Calculated properties

Formula  Space group  Method  Remark  Result
orthorhombic Ni₃Pd₃Pt₂  Pmmm  HSE06  doubtful  cell volume (Z = 1) 111.9 Å³
double perovskite strontium yttrium ruthenate  -  HSE06  -  cell volume V (20 atoms) 271.0 Å³
tetragonal Ir₂RaSi₂  I4/mmm  r2SCAN  -  unit cell volume 216.8 Å³; number of atoms in the cell 10
ZnAl4As4S  R3m  r2SCAN  -  unit cell volume (hexagonal axes) 668.7 Å³; number of atoms in the cell 30
tetragonal In₂Y₃Zn  P4/mmm  r2SCAN  -  conventional cell volume (6 atoms) 150.8 Å³
cubic F₆HfSr  Fm-3m  SevenNet-l3i5 (machine-learned potential)  -  unit cell volume 697.1 Å³; number of formula units Z 4; volume per atom 21.78 Å³
tetragonal MgTi₂Zn  P4mm  PBEsol  -  unit cell volume 67.42 Å³; number of atoms in the cell 4
tetragonal CuN₂P  I-42d  PBEsol  -  cell volume 151.4 Å³; number of atoms in the cell 16
rhombohedral Al₃InPSb₃  R3m  LDA  -  cell volume (hexagonal axes) 658.2 Å³; number of formula units Z 3
monoclinic Hf₅N₆Ta  P2/m  PBEsol  -  conventional cell volume (12 atoms) 134.0 Å³
HgZnF4  I41/amd  PBE  -  conventional cell volume 310.9 Å³; number of formula units Z 4
monoclinic CdNa₂S₄Sn  C2  r2SCAN+D3  -  volume of the conventional unit cell (Z = 2) 413.8 Å³
cubic AlBaBr₆  Fm-3m  AM05  -  unit cell volume (32 atoms) 1446 Å³
Mg6In2N  Fm-3m  WC  -  conventional cell volume 688.3 Å³; number of formula units Z 4
gallium-I  -  r2SCAN  -  volume of the conventional unit cell 153.5 Å³; number of atoms in the cell 8
omega-phase titanium  -  PBEsol  -  unit cell volume (3 atoms) 49.17 Å³
L12 Co₃Ta  -  PBEsol  -  conventional cell volume (4 atoms) 46.24 Å³
rock-salt ZnO  Fm-3m  PET-OMAD-S (machine-learned potential)  -  cell volume 77.70 Å³; number of atoms in the cell 8; volume per atom 9.713 Å³
MgHgZnO3  P3m1  PBEsol  -  unit cell volume 66.22 Å³; number of formula units Z 1
alpha2-GaTi₃  -  PBEsol  -  unit cell volume (Z = 2) 125.7 Å³
tetragonal NbO₅W  I4mm  r2SCAN  -  unit cell volume (Z = 2) 256.3 Å³
HgZnSi2As4  P2221  HSEsol  -  unit cell volume 355.5 Å³; number of formula units Z 2
3R-copper gallium oxide  -  r2SCAN+U  -  volume of the conventional unit cell (hexagonal axes) 131.0 Å³; number of atoms in the cell 12
trigonal Mn₆NbW  P3m1  r2SCAN  -  conventional cell volume 336.2 Å³; number of atoms in the cell 24; volume per atom 14.01 Å³
monoclinic F₆LuNaTl₂  C2/m  r2SCAN  -  unit cell volume 334.2 Å³; number of formula units Z 2
pararammelsbergite (nickel diarsenide)  -  r2SCAN  -  unit cell volume 384.5 Å³; number of atoms in the cell 24
Sm2Fe15Si2  R-3m  PBE  -  unit cell volume (hexagonal axes) 759.2 Å³; number of atoms in the cell 57; volume per atom 13.32 Å³
niobium trisulfide-I  P-1  GFN1-xTB (tight binding)  doubtful  conventional cell volume 259.7 Å³; number of atoms in the cell 16; volume per atom 16.23 Å³
tetragonal Ac₂N₆ThV₂  I4/mmm  r2SCAN  -  cell volume 313.5 Å³; number of atoms in the cell 22
monoclinic BK₂LiO₃  C2  r2SCAN  -  conventional cell volume 377.4 Å³; number of atoms in the cell 28
monoclinic Co₂La₃O₉  Cc  r2SCAN+U  -  unit cell volume (Z = 4) 647.9 Å³
Sr4Ni3P  Pmm2  PBEsol  -  cell volume 198.1 Å³; number of formula units Z 1; volume per atom 24.76 Å³